First-principles data

Ta2N3F in P-1, #2, (11-1) surface by r²SCAN -> surface ionization potential 7.13 eV
C5H10N2O7P2 in P-1, #2, pressure: 4 GPa by rVV10 (remark: doubtful) -> average electron effective mass 3.90 m_0
LaSm3N4 in Pm-3m, #221, -1.2% uniaxial strain parallel to [110] by r²SCAN -> spin polarization around the Fermi energy 99.75 %, largest local spin magnetic moment μ_spin 5.063 μB, strain energy per atom 1.544 meV per atom, axial stress under uniaxial loading (tensile positive) -2.501 GPa
Pm-3m ScPt3(100) on Fm-3m Cu(100) by r2SCAN+rVV10 -> interface separation energy 3.57 J/m2, shortest film–substrate distance 2.44 Å, contact potential V_c 0.684 eV
Sc5Mg2Rh2Pt in P4/mbm, #127 by r²SCAN -> nearest-neighbour Sc–Rh distance 2.62 Å, nearest-neighbour Sc–Pt distance 2.84 Å, nearest-neighbour Mg–Rh distance 2.97 Å
Tl2SrO4 in Pnma, #62 by r2SCAN+SOC -> SOC-induced valence-band spin splitting 0.00 meV, valence-band linear Rashba/Dresselhaus spin-splitting coefficient 0.00 eV Å, conduction-band spin splitting 0.00 meV, conduction-band spin-splitting coefficient α 0.00 eV Å
Sc4MnRu3 in I4/mmm, #139 by r²SCAN -> volume scaling exponent of the magnetic moment 0.70, bulk modulus B 126 GPa
TiPd12Cu3 in P4/mmm, #123 by r²SCAN -> free-carrier plasma frequency 4.02 eV, root-mean-square Fermi velocity 2.98 ×10⁵ m/s, ρ_0 × λ 11.1 ×10⁻¹⁶ Ω m², lowest plasma frequency ω_p 3.24 eV, maximum plasma energy ħω_p 4.36 eV, ρλ product along the best axis 9.48 ×10⁻¹⁶ Ω m²